Calculated properties

Calculations on ZrMnGe2 (Pbam, No. 55) with r²SCAN yield a normalized volume derivative of the magnetic moment, (V/M)(dM/dV) of 2.07 and a bulk modulus of elasticity of 86.2 GPa. With r²SCAN, we obtain for TiIr4Al5 (P4/mmm) a normalized volume derivative of the magnetic moment, (V/M)(dM/dV) of 6.83 and a bulk modulus of elasticity of 192 GPa. With r²SCAN, we obtain for ScZr2Au (Immm, No. 71) a normalized volume derivative of the magnetic moment, (V/M)(dM/dV) of 7.29 and a bulk modulus of elasticity of 93.4 GPa. With r²SCAN, we obtain for Sc5As2P2 (Cmce) a normalized volume derivative of the magnetic moment, (V/M)(dM/dV) of 4.53 and a bulk modulus of elasticity of 91.0 GPa. Calculations on La4AlSi3 (Pmm2, No. 25) with r²SCAN yield a normalized volume derivative of the magnetic moment, (V/M)(dM/dV) of 0.41 and a bulk modulus of elasticity of 62.8 GPa. Calculations on Ti2Fe4Ga3 (P-3m1, No. 164) with r²SCAN yield a normalized volume derivative of the magnetic moment, (V/M)(dM/dV) of 2.24 and a bulk modulus of elasticity of 123 GPa. Calculations on NbV4Mn5 (P4/mmm, No. 123) with r²SCAN yield a normalized volume derivative of the magnetic moment, (V/M)(dM/dV) of 1.71 and a bulk modulus of elasticity of 103 GPa. Calculations on Mn2Pd3 (I4/mmm, No. 139) with r²SCAN yield a normalized volume derivative of the magnetic moment, (V/M)(dM/dV) of 0.39 and a bulk modulus of elasticity of 146 GPa. With r²SCAN, we obtain for SrLaIr4 (F-43m, No. 216) a normalized volume derivative of the magnetic moment, (V/M)(dM/dV) of 7.42 and a bulk modulus of elasticity of 174 GPa. Calculations on ScFePt6 (P4/mmm, No. 123) with r²SCAN yield a normalized volume derivative of the magnetic moment, (V/M)(dM/dV) of 0.54 and a bulk modulus of elasticity of 232 GPa. Calculations on Ca5InAl2 (I4/mcm, No. 140) with r²SCAN yield a normalized volume derivative of the magnetic moment, (V/M)(dM/dV) of 0.18 and a bulk modulus of elasticity of 30.0 GPa. Calculations on La5Pt (Cm) with r²SCAN yield a normalized volume derivative of the magnetic moment, (V/M)(dM/dV) of 1.95 and a bulk modulus of elasticity of 21.3 GPa. Calculations on La2CoNiGe4 (Amm2, No. 38) with r²SCAN yield a normalized volume derivative of the magnetic moment, (V/M)(dM/dV) of 2.80 and a bulk modulus of elasticity of 96.1 GPa. With r²SCAN, we obtain for Mn4AlGe (Pmc21, No. 26) a normalized volume derivative of the magnetic moment, (V/M)(dM/dV) of 0.90 and a bulk modulus of elasticity of 80.6 GPa. With r²SCAN, we obtain for Fe4Rh2GaSi (P-4m2, No. 115) a normalized volume derivative of the magnetic moment, (V/M)(dM/dV) of 1.02 and a bulk modulus of elasticity of 189 GPa. With r²SCAN, we obtain for CoNiGa2 (P4/mmm, No. 123) a normalized volume derivative of the magnetic moment, (V/M)(dM/dV) of 1.32 and a bulk modulus of elasticity of 175 GPa.